K4AmP2S8 (Ibam) by r2SCAN+rVV10 => convex hull distance ΔE_hull 28 meV per atom, E_coh 3.77 eV atom⁻¹, calculated density 3.15 g cm⁻³, formation energy E_f calculated with spin–orbit coupling (SOC) -1.221 eV atom⁻¹
PbCuO2Cl (Cmcm) by r2SCAN+U => convex hull distance ΔE_hull 65 meV per atom, calculated density 6.30 g cm⁻³, formation energy E_f calculated with spin–orbit coupling (SOC) -0.946 eV atom⁻¹
C19H12N2O2S (P-1) by r2SCAN+rVV10 => convex hull distance ΔE_hull 321 meV per atom, E_coh 5.33 eV atom⁻¹, calculated density 1.54 g cm⁻³
CuTi2O5 (C2/c) by r2SCAN => convex hull distance ΔE_hull 62 meV per atom, E_coh 6.06 eV atom⁻¹, calculated density 4.71 g cm⁻³
Ba2AuPaS5 (Cmc2_1) by r2SCAN+rVV10 => convex hull distance ΔE_hull 39 meV per atom, E_coh 5.22 eV atom⁻¹, calculated density 6.12 g cm⁻³, formation energy E_f calculated with spin–orbit coupling (SOC) -1.832 eV atom⁻¹
Rb2GdInO4 (P-3m1) by r2SCAN => convex hull distance ΔE_hull 17 meV per atom, E_coh 4.69 eV atom⁻¹, calculated density 6.34 g cm⁻³
RbTmMo2O8 (C2/c) by r2SCAN (remark: 4f levels left out) => convex hull distance ΔE_hull 0.0 meV per atom, calculated density 6.09 g cm⁻³
NpP2S6 (P42/m) by r2SCAN+rVV10 => convex hull distance ΔE_hull 10 meV per atom, E_coh 4.20 eV atom⁻¹, calculated density 3.60 g cm⁻³, formation energy E_f calculated with spin–orbit coupling (SOC) -0.813 eV atom⁻¹
Cd2GeCl6 (P-31m) by r2SCAN+rVV10 => convex hull distance ΔE_hull 36 meV per atom, E_coh 2.86 eV atom⁻¹, calculated density 3.77 g cm⁻³
C7H7I2N (Pbcn) by r2SCAN+rVV10 => convex hull distance ΔE_hull 255 meV per atom, E_coh 4.57 eV atom⁻¹, calculated density 2.71 g cm⁻³, formation energy E_f calculated with spin–orbit coupling (SOC) 0.021 eV atom⁻¹
La3AmZr4O14 (R-3m) by r2SCAN => convex hull distance ΔE_hull 1 meV per atom, E_coh 7.22 eV atom⁻¹, calculated density 6.63 g cm⁻³, formation energy E_f calculated with spin–orbit coupling (SOC) -3.741 eV atom⁻¹
FrLiI2 (P4/nmm) by r2SCAN+rVV10 => convex hull distance ΔE_hull 7 meV per atom, calculated density 4.84 g cm⁻³, formation energy E_f calculated with spin–orbit coupling (SOC) -1.535 eV atom⁻¹
C30H14F10 (P-1) by r2SCAN+rVV10 => convex hull distance ΔE_hull 321 meV per atom, E_coh 5.38 eV atom⁻¹, calculated density 1.73 g cm⁻³
Cs2GdYTe4 (P-3m1) by r2SCAN+rVV10 => convex hull distance ΔE_hull 0.0 meV per atom, E_coh 4.19 eV atom⁻¹, calculated density 5.42 g cm⁻³, formation energy E_f calculated with spin–orbit coupling (SOC) -1.654 eV atom⁻¹
Rb2Ni2TeO6 (C2/m) by r2SCAN+U => convex hull distance ΔE_hull 0.0 meV per atom, calculated density 5.34 g cm⁻³, formation energy E_f calculated with spin–orbit coupling (SOC) -1.470 eV atom⁻¹
elpasolite Cs2NaTbCl6 by r2SCAN+rVV10 (remark: 4f levels left out) => convex hull distance ΔE_hull 0.0 meV per atom, calculated density 3.62 g cm⁻³